Computed values

formula & space group & method & remark & magnetic moment [μB per formula unit] \\
\hline
Er-211 (Er-211) & - & r2SCAN+U & in its own antiferromagnetic order; 4f moments left out & 0.00 \\
Ba₃In₂Sn₂Br₂ & No. 194 & DFT-PBEsol & - & 0.00 \\
Cs₂LiDyBr₆ & No. 123 & SOGGA11 & another spin order may be lower & 5.0 \\
NaTa₂N₃ & No. 164 & DFT-r2SCAN & - & 0.00 \\
Ti₃As & No. 223 & DFT-r2SCAN & - & 2.37 \\
EuPbBi2 & P4/mmm & r2SCAN+rVV10 & - & 0.00 \\
Heusler Co₂TaGa & - & DFT-r2SCAN & - & 2.0 \\
BiMo₂O₇(O₃) & No. 11 & r2SCAN+rVV10 & - & 1.00 \\
Nb₂CoAl₄ & No. 8 & r2SCAN+rVV10 & another spin order may be lower & 1.53 \\
defect chalcopyrite mercury selenogallate & - & HSE06+D3 & - & 0.00 \\
NaBaHfSbO₆ & No. 216 & DFT-HSE06 & - & 0.00 \\
Ge₂HI & No. 156 & r2SCAN+rVV10 & - & 0.00 \\